Crystal	System	Theory	Mean-field T_N from exchange constants fitted to magnetic orderings [K]
α-manganese(II) telluride	transition: Néel	r2SCAN+rVV10 fit to orders, mean field	553